Crystal; Functional; Remark; Result
a-C58H42 (2.461 g/cc); r²SCAN+rVV10; "a learned potential made the glass; the glass is under strong stress; this method failed its lab check; its conductivities tend to be low"; kAF (T = 600 K) 2.39 W m⁻¹ K⁻¹
a-Sb34Se66; r²SCAN+rVV10; "this method failed its lab check; its conductivities tend to be low"; "kAF (T = 100 K) 0.153 W m⁻¹ K⁻¹; kAF (T = 150 K) 0.162 W m⁻¹ K⁻¹; kAF (T = 200 K) 0.166 W m⁻¹ K⁻¹; kAF (T = 250 K) 0.168 W m⁻¹ K⁻¹; kAF (T = 400 K) 0.170 W m⁻¹ K⁻¹; kAF (T = 500 K) 0.171 W m⁻¹ K⁻¹"
amorphous 64.4HfO2·13La2O3·12.4SrO·10.2SiO2; r²SCAN+rVV10; "a learned potential made the glass; this method failed its lab check; its conductivities tend to be low"; kAF (T = 600 K) 0.814 W m⁻¹ K⁻¹
a-Ge31Sb33S36; r²SCAN+rVV10; "a learned potential made the glass; this method failed its lab check; its conductivities tend to be low"; kAF (T = 600 K) 0.189 W m⁻¹ K⁻¹
a-Ge18Sb17Se65; r²SCAN+rVV10; "a learned potential made the glass; this method failed its lab check; its conductivities tend to be low"; "kAF (T = 100 K) 0.133 W m⁻¹ K⁻¹; kAF (T = 150 K) 0.141 W m⁻¹ K⁻¹; kAF (T = 200 K) 0.144 W m⁻¹ K⁻¹; kAF (T = 250 K) 0.146 W m⁻¹ K⁻¹; kAF (T = 400 K) 0.148 W m⁻¹ K⁻¹; kAF (T = 500 K) 0.149 W m⁻¹ K⁻¹"
amorphous Si45Al42Hf13 oxide; r²SCAN+rVV10; "a learned potential made the glass; this method failed its lab check; its conductivities tend to be low"; kAF (T = 600 K) 1.04 W m⁻¹ K⁻¹
amorphous 45.5HfO2·19.8La2O3·34.7SiO2; r²SCAN+rVV10; "a learned potential made the glass; this method failed its lab check; its conductivities tend to be low"; "kAF (T = 100 K) 0.354 W m⁻¹ K⁻¹; kAF (T = 150 K) 0.466 W m⁻¹ K⁻¹; kAF (T = 200 K) 0.545 W m⁻¹ K⁻¹; kAF (T = 250 K) 0.601 W m⁻¹ K⁻¹; kAF (T = 400 K) 0.692 W m⁻¹ K⁻¹; kAF (T = 500 K) 0.721 W m⁻¹ K⁻¹"
amorphous 37.9Al2O3·35.9CaO·26.2SiO2; r²SCAN+rVV10; "a learned potential made the glass; this method failed its lab check; its conductivities tend to be low"; "kAF (T = 100 K) 0.503 W m⁻¹ K⁻¹; kAF (T = 150 K) 0.729 W m⁻¹ K⁻¹; kAF (T = 200 K) 0.887 W m⁻¹ K⁻¹; kAF (T = 250 K) 0.999 W m⁻¹ K⁻¹; kAF (T = 400 K) 1.18 W m⁻¹ K⁻¹; kAF (T = 500 K) 1.24 W m⁻¹ K⁻¹"
amorphous In39Sn38Ga23 oxide; r²SCAN+rVV10; "a learned potential made the glass; this method failed its lab check; its conductivities tend to be low"; "kAF (T = 100 K) 0.444 W m⁻¹ K⁻¹; kAF (T = 150 K) 0.588 W m⁻¹ K⁻¹; kAF (T = 200 K) 0.688 W m⁻¹ K⁻¹; kAF (T = 250 K) 0.758 W m⁻¹ K⁻¹; kAF (T = 400 K) 0.866 W m⁻¹ K⁻¹; kAF (T = 500 K) 0.899 W m⁻¹ K⁻¹"
a-SiO1.31N0.46; r²SCAN+rVV10; "a learned potential made the glass; the cells have voids; this method failed its lab check; its conductivities tend to be low"; kAF (T = 600 K) 1.18 W m⁻¹ K⁻¹
amorphous B75N15Si10 at 2.356 g/cm³; r²SCAN+rVV10; "a learned potential made the glass; this method failed its lab check; its conductivities tend to be low"; "kAF (T = 100 K) 0.435 W m⁻¹ K⁻¹; kAF (T = 150 K) 0.727 W m⁻¹ K⁻¹; kAF (T = 200 K) 0.968 W m⁻¹ K⁻¹; kAF (T = 250 K) 1.15 W m⁻¹ K⁻¹; kAF (T = 400 K) 1.48 W m⁻¹ K⁻¹; kAF (T = 500 K) 1.59 W m⁻¹ K⁻¹"
amorphous 26.4Ta2O5·24Nb2O5·40TiO2·9.6Ga2O3; r²SCAN+rVV10; "a learned potential made the glass; this method failed its lab check; its conductivities tend to be low"; kAF (T = 600 K) 0.879 W m⁻¹ K⁻¹
amorphous Zr50Bi40Ti10 oxide; r²SCAN+rVV10; "a learned potential made the glass; this method failed its lab check; its conductivities tend to be low"; "kAF (T = 100 K) 0.359 W m⁻¹ K⁻¹; kAF (T = 150 K) 0.510 W m⁻¹ K⁻¹; kAF (T = 200 K) 0.621 W m⁻¹ K⁻¹; kAF (T = 250 K) 0.697 W m⁻¹ K⁻¹; kAF (T = 400 K) 0.815 W m⁻¹ K⁻¹; kAF (T = 500 K) 0.850 W m⁻¹ K⁻¹"
a-As26Sb40Se34; r²SCAN+rVV10; "a learned potential made the glass; this method failed its lab check; its conductivities tend to be low"; "kAF (T = 100 K) 0.164 W m⁻¹ K⁻¹; kAF (T = 150 K) 0.173 W m⁻¹ K⁻¹; kAF (T = 200 K) 0.177 W m⁻¹ K⁻¹; kAF (T = 250 K) 0.179 W m⁻¹ K⁻¹; kAF (T = 400 K) 0.181 W m⁻¹ K⁻¹; kAF (T = 500 K) 0.182 W m⁻¹ K⁻¹"
amorphous Al68Ti20Si12 oxide; r²SCAN+rVV10; "a learned potential made the glass; this method failed its lab check; its conductivities tend to be low"; "kAF (T = 100 K) 0.523 W m⁻¹ K⁻¹; kAF (T = 150 K) 0.816 W m⁻¹ K⁻¹; kAF (T = 200 K) 1.04 W m⁻¹ K⁻¹; kAF (T = 250 K) 1.21 W m⁻¹ K⁻¹; kAF (T = 400 K) 1.48 W m⁻¹ K⁻¹; kAF (T = 500 K) 1.57 W m⁻¹ K⁻¹"
amorphous Si56Mg32Al12 oxide; r²SCAN+rVV10; "a learned potential made the glass; this method failed its lab check; its conductivities tend to be low"; "kAF (T = 100 K) 0.484 W m⁻¹ K⁻¹; kAF (T = 150 K) 0.701 W m⁻¹ K⁻¹; kAF (T = 200 K) 0.851 W m⁻¹ K⁻¹; kAF (T = 250 K) 0.958 W m⁻¹ K⁻¹; kAF (T = 400 K) 1.14 W m⁻¹ K⁻¹; kAF (T = 500 K) 1.20 W m⁻¹ K⁻¹"